Simulation summary

hybrid DFT (HSE06) predicts that melilite-type Ba2MnSi2O7 has a calculated least direct gap of 4.45 eV.
DD-RSH-CAM gives silicon-site phosphorus in Ba2SiSe4 (space group P21/m) a transition level above valence band (+1/-1) of 2.29 eV and a transition level below conduction band (+1/-1) of 1.53 eV.
DFT (r2SCAN) predicts that TiNiRuPt (space group Pmmm) has a field gradient Vzz (Ti) of -1.12 ×10²¹ V/m², a field gradient's asymmetry (Ti) of 0.60, a quadrupole coupling size (Ti) of 6.71 MHz, a highest NQR line (Ti) of 1.38 MHz and a field gradient Vzz (Ni) of -0.98 ×10²¹ V/m².
DFT (r2SCAN) gives ZrNiIr (space group P63/mmc) a reflectance (450 nm) of 48 %, a reflectance (550 nm) of 52 %, a reflectance (633 nm) of 54 % and a reflectance (650 nm) of 54 %.
hybrid DFT (HSE06) predicts that Ti2CdI4 (space group C2/m) has a calculated smallest direct gap of 0.333 eV.
r²SCAN+rVV10 with HSE06 band edges predicts that orthorhombic YF3(111) on a monoclinic As2Te3(001) substrate has a valence offset (film less substrate) of -5.12 eV and a conduction offset (film less substrate) of 4.52 eV.
DFT (r2SCAN) gives Cu2GeSe4 (space group I-42m) a shear modulus of 11.5 GPa, a Young's modulus of 31.6 GPa, a Poisson ratio of 0.37, a density of 5.42 g/cm³, a hydrostatic bulk modulus of 37.9 GPa and a universal anisotropy index of 2.1.
DFT (r2SCAN) gives MgZrTeO6 (space group P-31c) (at a temperature of 300 K) a lattice thermal conductivity of 4.3 W/(m K), an isotopically pure lattice thermal conductivity of 4.3 W/(m K), a lattice thermal conductivity in 100 nm grains of 3.3 W/(m K), a lattice thermal diffusivity of 1.7 mm²/s, an isochoric heat capacity of 2.55 MJ/(m³ K) and a heat capacity weighted anharmonic linewidth percent of frequency of 2.5.